DFT results

r2SCAN predicts that Y6P2SeS3 in C2/m, no. 12 has a C46 of -11.9 GPa.
r2SCAN predicts that Ag2MgSiS4 in I-42m has a C11 of 80.0 GPa, a C12 of 56.8 GPa, a C13 of 54.7 GPa, a C33 of 82.8 GPa, a C44 of 21.5 GPa and a C66 of 24.9 GPa.
r2SCAN+rVV10 predicts that C10H7Br2NO2 in P-1 has a C24 of -2.1 GPa, a C25 of 0.2 GPa, a C26 of -0.3 GPa, a C34 of 4.3 GPa, a C35 of 0.4 GPa and a C36 of 0.8 GPa.
r2SCAN gives Y2CoGa intermetallic in Amm2, no. 38 a C44 of 7.5 GPa, a C55 of 32.8 GPa and a C66 of 47.4 GPa.
r2SCAN+rVV10 gives C2H6MgO6 in P21/c a C46 of -3.3 GPa.
r2SCAN predicts that Sr3CoON2 in P4/mmm has a C11 of 130 GPa, a C12 of 47.5 GPa, a C13 of 46.1 GPa, a C33 of 195 GPa, a C44 of 39.7 GPa and a C66 of 56.3 GPa.
r2SCAN+U and HSE06 predicts that HfVSi2O7 in C2, no. 5 has a C11 of 288 GPa, a C12 of 97.3 GPa, a C13 of 119 GPa, a C22 of 228 GPa, a C23 of 143 GPa and a C33 of 254 GPa.
r2SCAN predicts that the tungsten iron boride WFe2B in Cmcm, no. 63 has a C44 of 151 GPa, a C55 of 197 GPa and a C66 of 197 GPa.
r2SCAN gives the strontium rhodium silicide Sr2Rh5Si4 in Fmmm, no. 69 a C11 of 259 GPa, a C12 of 58.0 GPa, a C13 of 104 GPa, a C22 of 160 GPa, a C23 of 99.8 GPa and a C33 of 207 GPa.
r2SCAN predicts that Ba2Au2In3 intermetallic in C2/m, no. 12 has a C11 of 64.1 GPa, a C12 of 40.3 GPa, a C13 of 32.1 GPa, a C22 of 73.9 GPa, a C23 of 35.9 GPa and a C33 of 56.2 GPa.
r2SCAN predicts that La5AgS8 in I-4 has a C11 of 112 GPa, a C12 of 47.1 GPa, a C13 of 43.9 GPa, a C33 of 129 GPa, a C44 of 28.7 GPa and a C66 of 20.4 GPa.
r2SCAN gives Y8CoGa2 intermetallic in C2/m, no. 12 a C46 of 4.0 GPa.